Calculated properties

Q: What does r²SCAN+rVV10 give for chromium germanium telluride (R$\bar{3}$, no. 148)?
A: The modulus of rigidity is 18.9 GPa, the E is 46.9 GPa, the Poisson ratio (ν) is 0.24, the theoretical density is 5.95 g/cc, the inverse volume compressibility is 24.7 GPa and the universal anisotropy is 3.5.
In the lab, it shows a density of 6.091 g/cm³ (trigonal, 293 K, calculated from X-ray cell) and a bulk modulus of 48 GPa (298 K, Birch-Murnaghan fit with pressure derivative 4, high-pressure XRD).

Q: What does r²SCAN+rVV10 give for cubic PbTe(100) on top of β-PbF$_{2}$(110)?
A: The W$_{sep}$ is 0.321 J m⁻², the shortest nearest-neighbour distance across the interface is 2.52 Å and the dipole-induced potential shift at the interface is 0.530 eV.

Q: What does r²SCAN with HSE06 band edges give for the point defect H$_{\mathrm{i}}$ in wurtzite boron phosphide (in the growth that favours it most) (remark: further charges may be stable)?
A: The ΔH$_{f}$ (E$_{F}$ = E$_{VBM}$ + E$_{g}$/2) is 3.36 eV.

Q: What does r2SCAN meta-GGA give for PtYbAs (P6$_{3}$/mmc, no. 194)?
A: The calculated E$_{g}$^SOC is 0.00 eV.

Q: What does r2SCAN meta-GGA give for α-VBiPbO$_{5}$?
A: The bulk modulus B is 23 GPa.

Task: estimate the r2SCAN meta-GGA result for Pd$_{4}$La$_{2}$CaAs$_{4}$ (Pmmm, no. 47).
Answer: formation enthalpy -1.12 eV/atom

Task: estimate the r²SCAN + spin-orbit coupling result for mobile holes (h⁺) in α-BaZrP$_{2}$O$_{8}$ (C2/m, no. 12).
Answer: Seebeck coefficient at 900 K and a carrier concentration of 1e+18 cm⁻³ 835 μV K⁻¹, Seebeck coefficient at 900 K and a carrier concentration of 1e+19 cm⁻³ 637 μV K⁻¹, Seebeck coefficient at 900 K and a carrier concentration of 1e+20 cm⁻³ 438 μV K⁻¹ and Seebeck coefficient at 900 K and a carrier concentration of 1e+21 cm⁻³ 243 μV K⁻¹

Q: What does r²SCAN with HSE06 band edges give for the point defect F$_{\mathrm{O}}$ in CaFe2O4-type magnesium aluminate (site 4c at 0.09 0.25 0.57, in the growth that favours it most) (remark: further charges may be stable)?
A: The ΔH$_{f}$ (E$_{F}$ = E$_{VBM}$ + E$_{g}$/2) is -0.07 eV.

Q: What does r²SCAN+U+rVV10 shifted to the HSE06 gap give for potassium hexachlorotungstate(V) (C2/c, no. 15)?
A: The calculated onset–gap separation (E$_{onset}$ − E$_{gap}$) is 0.84 eV, the direct absorption edge (α = 10 μm⁻¹) is 2.51 eV, the coefficient of direct absorption for 589 nm light is 0.16 per μm and the theoretical maximum power conversion efficiency of a 0.5 μm thick solar cell from direct absorption is 15.4 %.

Task: estimate the HSE06 + spin-orbit coupling result for AlP0.75Sb0.25/In0.125Ga0.875P on AlAs0.0625P0.9375(001).
Answer: conduction-band edge of In$_{0.125}$Ga$_{0.875}$P above that of AlP$_{0.75}$Sb$_{0.25}$ 0.625 eV, valence-band edge of AlP$_{0.75}$Sb$_{0.25}$ above that of In$_{0.125}$Ga$_{0.875}$P 0.364 eV, calculated bandgap of AlP$_{0.75}$Sb$_{0.25}$ 1.20 eV and calculated bandgap of In$_{0.125}$Ga$_{0.875}$P 2.19 eV

Task: estimate the r2SCAN meta-GGA result for Mg$_{2}$AsH (P2$_{1}$/m, no. 11).
Answer: E above hull 68 meV atom⁻¹, atomisation energy per atom 2.68 eV/atom and theoretical density 2.45 g/cc

Q: What does r²SCAN shifted to the HSE06 gap give for calcium metasilicate (P2$_{1}$/m, no. 11)?
A: The direct absorption edge (α = 1 μm⁻¹) is 6.86 eV, the calculated onset–gap separation (E$_{onset}$ − E$_{gap}$) is 0.60 eV, the direct absorption edge (α = 10 μm⁻¹) is 7.85 eV, the coefficient of direct absorption for 589 nm light is 0.00 per μm and the theoretical maximum power conversion efficiency of a 0.5 μm thick solar cell from direct absorption is 0.0 %.